DFT results

| formula | symmetry | case | functional | remark | result |
|---|---|---|---|---|---|
| Mg9InAl2 | P4/mmm | - | r2SCAN | - | formation energy -0.03 eV per atom |
| Sr$_{3}$Al$_{2}$Ge$_{4}$ | C2/m, No. 12 | holes | r²SCAN + SOC | The undoped crystal's own electrons and holes change the coefficient by 10 μV/K or more up to 10¹⁹ per cm³ at 300 K, up to 10²⁰ at 600 K and up to 10²⁰ at 900 K, and the second set's often at heavier doping and lower temperature too. Those values, of which some even have their sign reversed, hang on the overlap, and on giving electrons and holes the same relaxation time. r2SCAN can close a real gap. HSE06 gives these bands no gap | highest power factor over relaxation time (with a coefficient of at least 100 microvolt per K, 900 K) 29 ×10¹⁰ W/(m K² s) |
| Rb$_{2}$K(CO$_{3}$)$_{2}$ | C2/m, No. 12 | - | r2SCAN | - | electrons per atom (filled shells, O 2p) 4.8; band centre from the Fermi level (filled shells, O 2p) -3.18 eV |
| IrAsS | Pca21 | at 300 K | r2SCAN | - | frequency below which heat is carried in 100 nm grains (50%) 98 cm-1; frequency below which heat is carried in 100 nm grains (90%) 162 cm-1 |
| cubic Laves phase HfZn$_{2}$ | - | - | r2SCAN | - | mean phonon frequency (Hf) 106 cm-1; mean phonon frequency (Zn) 157 cm-1 |
| Rh2O3(II)-type gallium oxide | - | - | r2SCAN | - | rms displacement along one axis at 298 K (Ga) 0.060 Å; rms displacement along one axis at 298 K (O) 0.064 Å |
| CaZn3Ga2 | C2/m | - | r2SCAN | - | nearest neighbours (Ga–Ga) 2.44 Å; nearest neighbours (Zn–Ga) 2.50 Å; nearest neighbours (Ca–Ga) 3.08 Å |
| SmTiO$_{3}$Cl | C2/m, No. 12 | - | r2SCAN | 4f levels left out | gap slope with pressure 16.5 meV/GPa; calculated gap slope with log volume -1.56 eV; calculated least direct gap slope with log volume -1.43 eV; hydrostatic bulk modulus 94.5 GPa |
| Sr2Pt4SnAs3 | P-4m2 | - | r2SCAN | - | unscreened plasma energy of free electrons 4.23 eV; least unscreened plasma energy over polarisations 3.28 eV; lowest plasmon 14.16 eV; plasmonic quality −ε1/ε2 at 633 nm 0.32; sunlight absorbed by an opaque piece 43 %; daylight through a 10 nm film 40 % |
| rhombohedral BiFeO3 | R3c | +3.6% shear strain between [1-100] and [11-20] | r2SCAN | - | calculated band gap 1.91 eV |
| I4$_{1}$/amd ScVO$_{4}$(110)/I4$_{1}$/amd LuVO$_{4}$(110) interface, fit 2 | - | - | r²SCAN+rVV10 with HSE06 band edges | - | valence offset (film less substrate) 0.211 eV; conduction offset (film less substrate) -0.0711 eV |
| TaRhPtCu | F$\bar{4}$3m, No. 216 | - | HISS | - | lowest optical phonon at the zone centre (negative if imaginary) 139.6 cm⁻¹ |